Task: estimate the r2SCAN+rVV10 result for tetragonal RbLi₂PSe₄ (I4̄2m).
Answer: cell volume V (Z = 2) 406.6 Å³

Task: estimate the r²SCAN result for cubic BaPdF₆ (barium hexafluoropalladate) (Fm3̄m).
Answer: cell volume V 714.4 Å³, number of atoms in the cell 32 and volume per atom 22.33 Å³

Task: estimate the r2SCAN+U result for orthorhombic CsO₂ (cesium superoxide) (Immm).
Answer: cell volume V 140.8 Å³ and number of atoms in the cell 6

Task: estimate the r²SCAN result for orthorhombic AlN (aluminum nitride) (Pbam).
Answer: cell volume V (48 atoms) 502.1 Å³

Task: estimate the HISS result for orthorhombic Ti₄ZnCoN₂ (Amm2).
Answer: cell volume V (Z = 2) 187.5 Å³

Q: What does HSE give for monoclinic Ag₄ZrTe₃S (Cm)?
A: The cell volume V is 523.4 Å³ and the number of atoms in the cell is 18.

Q: What does r2SCAN+U give for monoclinic AgCr₃O₈ (C2/m)?
A: The cell volume V (Z = 2) is 319.7 Å³.

Task: estimate the SevenNet-l3i5 (machine-learned potential) result for hexagonal Pd₂RuNiGe₂ (P6̄m2).
Answer: cell volume V (6 atoms) 84.26 Å³ and volume per atom 14.04 Å³

Task: estimate the PET-MAD-S 1.6 (machine-learned potential) result for KIF (I4/mmm).
Answer: cell volume V 331.5 Å³, number of atoms in the cell 12 and volume per atom 27.62 Å³

Task: estimate the PET-OMat-S (machine-learned potential) result for orthorhombic BiSbN₂Cl₂ (Cmmm).
Answer: cell volume V (Z = 2) 243.9 Å³ and volume per atom 20.32 Å³

Q: What does r²SCAN give for ZrPd2Zn (Fm-3m)?
A: The cell volume V (16 atoms) is 260.8 Å³.

Q: What does GGA-PBE give for rhombohedral Cs₃Cr₂I₉ (R3m)?
A: The cell volume V (hexagonal axes, Z = 3) is 1875 Å³.

Task: estimate the r²SCAN result for tetragonal Ti₂NbTl (P4/mmm).
Answer: cell volume V (4 atoms) 74.12 Å³ and volume per atom 18.53 Å³

Task: estimate the PET-OMat-S (machine-learned potential) result for hcp rhenium.
Answer: cell volume V (2 atoms) 30.08 Å³

Task: estimate the GGA-PBEsol result for tetragonal ordered Cs₀.₅Rb₀.₅CaSb (P4mm).
Answer: cell volume V (6 atoms) 245.5 Å³

Task: estimate the HSE result for monoclinic Li₃TaO₄ (lithium orthotantalate) (P2/c).
Answer: cell volume V 447.4 Å³, number of formula units Z 6 and volume per atom 9.320 Å³

Task: estimate the GGA-PBEsol result for Ruddlesden-Popper Sr2TiO4 (I4/mmm).
Answer: cell volume V (14 atoms) 188.1 Å³ and volume per atom 13.44 Å³

Task: estimate the PET-OMAD-S (machine-learned potential) result for BAl2N3 (Cmc21).
Answer: cell volume V 209.7 Å³ and number of formula units Z 4

Q: What does MACE-MPA-0 (machine-learned potential) give for orthorhombic CsIO₃ (cesium iodate) (Pmn2₁)?
A: The cell volume V (10 atoms) is 221.2 Å³ and the volume per atom is 22.12 Å³.

Task: estimate the MACE-MPA-0 (machine-learned potential) result for orthorhombic Pd₄PbSi (Pmmn).
Answer: cell volume V 202.0 Å³ and number of formula units Z 2

Q: What does r²SCAN give for rhombohedral Ni₃PdSe₆ (R3)?
A: The cell volume V (hexagonal axes) is 544.8 Å³, the number of formula units Z is 3 and the volume per atom is 18.16 Å³.

Q: What does MS1 give for hexagonal molybdenum phosphide?
A: The cell volume V is 28.68 Å³ and the number of formula units Z is 1.

Task: estimate the r²SCAN result for orthorhombic Cd₃SSeTe (Imm2).
Answer: cell volume V (Z = 2) 355.9 Å³

Task: estimate the r²SCAN result for tetragonal NiPd (P4/mmm).
Answer: cell volume V (Z = 3) 76.98 Å³